Simulation summary

| Compound | Symmetry | Theory | Result |
|---|---|---|---|
| Al4CuCoTi2 | R-3m | EAM (force field) | unit cell volume (hexagonal axes, Z = 3) 385.3 Å³ |
| Fr2Te3 | Cmc21 | PET-MAD-S 1.6 (machine-learned potential) | cell volume (20 atoms) 959.6 Å³ |
| Nb6Tc7Al | R-3 | DFT-r2SCAN | volume of the unit cell (hexagonal axes, Z = 3) 659.8 Å³ |
| GaZn2LiS4 | I-42m | AM05 | cell volume V (Z = 2) 313.6 Å³ |
| IrPdCuGa | F-43m | DFT-PBEsol | volume of the unit cell 212.9 Å³; number of formula units Z 4 |
| CdCaSi2O6 | C2/c | DFT (LDA) | conventional cell volume 472.2 Å³; number of formula units Z 4 |
| RuRh3 | P-6m2 | DFT-PBEsol | volume of the conventional unit cell 53.96 Å³; number of formula units Z 1; volume per atom 13.49 Å³ |
| GaCoBa2 | R3m | r²SCAN+rVV10 | conventional cell volume (hexagonal axes, 12 atoms) 414.4 Å³ |
| Li2MoTe3 | Cm | DFT-r2SCAN | unit cell volume (72 atoms) 1729 Å³ |
| LuFeNO | P4/mmm | DFT-HSE06 | unit cell volume 48.41 Å³; number of formula units Z 1; volume per atom 12.10 Å³ |
| VTi2Ba3N6 | P4/nmm | DFT-r2SCAN | volume of the unit cell 378.5 Å³; number of formula units Z 2 |
| W6LiSe8 | R-3 | GFN1-xTB (tight binding) | conventional cell volume (hexagonal axes) 880.7 Å³; number of atoms in the cell 45 |
| Ti4Mo3 | C2/m | DFT-PBEsol | unit cell volume (Z = 2) 218.7 Å³ |
| W2NaO6 | P-4m2 | DFT-r2SCAN | unit cell volume (36 atoms) 543.6 Å³ |
| marcasite iron ditelluride | Pnnm | MACE-MPA-0 (machine-learned potential) | cell volume V (6 atoms) 123.5 Å³ |
| SnAl2BaO6 | P4/mmm | DFT-r2SCAN | conventional cell volume 106.6 Å³; number of atoms in the cell 10; volume per atom 10.66 Å³ |
| Ta2LiKO6 | R3 | DFT-PBE | unit cell volume (hexagonal axes) 386.8 Å³; number of formula units Z 3 |
| EuCrF6 | Fm-3m | r²SCAN+U | conventional cell volume 566.4 Å³; number of atoms in the cell 32; volume per atom 17.70 Å³ |
| BiO2 (bismuth dioxide) | C2/c | DFT-HSE06 | conventional cell volume (24 atoms) 349.0 Å³; volume per atom 14.54 Å³ |
| In2AlNAs2 | Imm2 | DFT-r2SCAN | conventional cell volume 254.4 Å³; number of formula units Z 2 |
| CuAu-I ordered InGaAs2 | P-4m2 | DFT-PBEsol | cell volume V (4 atoms) 101.6 Å³; volume per atom 25.41 Å³ |
| AlPN2 | P-6m2 | PBE+D3(BJ) | volume of the unit cell (4 atoms) 48.76 Å³ |
| Sn2GeSiO8 | I-4 | SevenNet-0 (machine-learned potential) | unit-cell volume 251.3 Å³; number of atoms in the cell 24 |
| FeNbB | P-62m | DFT (LDA) | volume of the conventional unit cell (9 atoms) 94.70 Å³ |